Calculated properties

corundum (Al2O3) was studied in r²SCAN, where its lattice thermal conductivity in its best direction at 300 K by the Boltzmann equation in r2SCAN equals 38.14 W/(m K) and its rise in the lattice thermal conductivity in r2SCAN at 300 K with one isotope of each element equals 0.2 %.